Computed values

r2SCAN run on Ca2MgAu2 (P4/mbm) finished: real part of the relative permittivity at 633 nm = -15, dielectric loss factor ε″ at 633 nm wavelength = 11